Calculated properties

[r²SCAN] K-Ca-In compound KCa₂In in Fm3̄m, #225: total spin moment = 0.00 μB per formula unit
[r²SCAN] Cu3FePdNi3 in P4mm (remark: another spin order may be lower): total spin moment = 4.38 μB per formula unit
[r2SCAN+rVV10] MnPSe3 in R-3 (remark: not the ground state): magnetic moment = 4.99 μB/formula unit
[r2SCAN+U] LiCrVO4 in Imma (remark: the magnetic order is undecided): magnetic moment = 0.00 μB/formula unit
[HSE06] EuLa2Ga3 in P4/mmm (remark: another spin order may be lower): total magnetic moment per formula unit = 7.19 μB
[rSCAN] Mn-Au-Al compound MnAu₂Al in Fm3̄m, #225: net magnetic moment = 4.07 μB per formula unit
[r2SCAN+rVV10] Ta₃Ir₄In₂Sb₃ (tantalum iridium indium antimonide) in P4̄3m, #215: total magnetic moment = 0.00 μB/formula unit
[TPSS] Pb₂TiTaO₆ (lead titanium tantalum oxide) in P4/mmm, #123 (remark: doubtful; another spin order may be lower): magnetic moment per formula unit = 0.69 μB
[PBEsol] Nb6O in Fddd: net magnetic moment = 0.00 μB/formula unit
[r²SCAN] RuDyAsO in P4/nmm, #129 (remark: another spin order may be lower): net magnetic moment = 4.92 μB/formula unit
[LAK] CaCuMnGe2 in I-4m2 (remark: other calculations of this phase find no net moment): magnetic moment = 3.96 μB per formula unit
[r²SCAN] AlAm₃S₆ (aluminum americium sulfide) in Cmc2₁, #36: total magnetic moment per formula unit = 18.0 μB
[PBE] TiCo2Al in P4/mmm (remark: another spin order may be lower): total magnetic moment per formula unit = 1.04 μB
[BEEF-vdW] Sc-Co-Ni-Pt compound Sc₃CoNiPt in I4/mmm, #139 (remark: another spin order may be lower): magnetic moment per formula unit = 0.57 μB
[PBE] Nb2TiCrN4 in P2/m: magnetic moment per formula unit = 0.00 μB
[AM05] MnCr₂Se₄ (manganese chromium selenide) in P1̄, #2: magnetic moment = 0.00 μB/formula unit
[HSE06+D3] As₂O₃ in P321, #150: total spin moment = 0.00 μB/formula unit
[PBEsol+SOC] ErInCu4 in F-43m (remark: another spin order may be lower): magnetic moment per formula unit = 2.53 μB
[r²SCAN] Co-Cu-Al compound CoCuAl₂ in Fm3̄m, #225: net moment per formula unit = 0.00 μB
[HSE06] SnGeO₄ in P2₁/c, #14: net magnetic moment = 0.00 μB per formula unit
[r²SCAN] GdRaSi₄N₇ in P6₃mc, #186: total spin moment = 7.00 μB per formula unit
[HSE06] Fr2TiF6 in Fm-3m: net magnetic moment = 0.00 μB per formula unit
[r2SCAN+rVV10] beta′-RuNb: magnetic moment per formula unit = 0.00 μB
[r²SCAN] Al₃B (aluminum boride) in R3̄m, #166: total spin moment = 0.00 μB/formula unit